Computed values

monoclinic AgC4O12Zn3 [C2], for T = 600 K | r²SCAN | frequency at 50% cumulative lattice thermal conductivity for 100 nm grains: 56 cm^-1 | frequency at 90% cumulative lattice thermal conductivity for 100 nm grains: 191 cm^-1
antifluorite Mg2Si | PBEsol | E_f: -0.16 eV atom⁻¹ [observed: formation enthalpy = -63.59 kJ/mol (cubic)]
rhombohedral ordered In0.75Al0.25 [R-3m] | r²SCAN | real part ε1 of the complex permittivity for 633 nm light: -47 | imaginary relative permittivity (2nk) at 633 nm: 14
SiS3 [C2] | r²SCAN+rVV10 | E_f: -0.54 eV atom⁻¹